First-principles data

Calculations on L21 Co2NbGa with PBEsol+DMFT at 600 K with a fixed double counting, paramagnetic yield an Eg (DMFT, paramagnetic) of 0.0 eV, a correlation-induced mass enhancement calculated with DMFT of 2.06, a γ_DMFT per f.u. of 28.7 mJ/(mol K²), a largest single-axis instantaneous local moment from dynamical mean-field theory of 1.69 μ_B and a largest long-time local moment (z component, paramagnetic DMFT) of 0.58 μ_B.